compound & symmetry & functional & result \\
\hline
Ta2WCN2 & Pm & r2SCAN & cell volume (Z = 1) 67.79 Å³ \\
rhombohedral ordered Cd$_{0.25}$Zn$_{0.75}$Se & R3m & r2SCAN+D3(BJ) & cell volume (hexagonal axes) 570.6 Å³; number of atoms in the cell 24 \\
MgZnSnAl2 & I4mm & PBEsol & cell volume (Z = 2) 203.3 Å³ \\
TaNbN2 & Imm2 & TPSS & cell volume (8 atoms) 88.16 Å³ \\
Cu4SbCo3O8 & R-3m & PBE+U & cell volume (hexagonal axes) 584.2 Å³; number of formula units Z 3 \\
monoclinic TlNbO$_{2}$F$_{2}$ & Cc & r2SCAN+rVV10 & cell volume 403.4 Å³; number of atoms in the cell 24 \\
orthorhombic Ti$_{3}$Ir$_{2}$CuGa$_{2}$Al & Amm2 & SevenNet-0 (machine-learned potential) & cell volume 268.9 Å³; number of atoms in the cell 18 \\
rhombohedral MgPb$_{5}$Se$_{6}$ & R32 & LDA & cell volume (hexagonal axes, 36 atoms) 1153 Å³ \\
tetragonal Th$_{3}$AsN$_{3}$ & P4$_{2}$/mnm & r2SCANh & cell volume 580.2 Å³; number of atoms in the cell 28; volume per atom 20.72 Å³ \\
tetragonal HfFeGa$_{5}$ & P4/mmm & vdW-DF-cx & cell volume 109.0 Å³; number of atoms in the cell 7; volume per atom 15.58 Å³ \\
rhombohedral Ca$_{2}$MgN & R$\bar{3}$m & r2SCAN+rVV10 & cell volume (hexagonal axes, Z = 3) 284.8 Å³ \\
rhombohedral ordered PbS$_{0.5}$Se$_{0.5}$ & R$\bar{3}$m & MS0 & cell volume (hexagonal axes, 12 atoms) 333.7 Å³ \\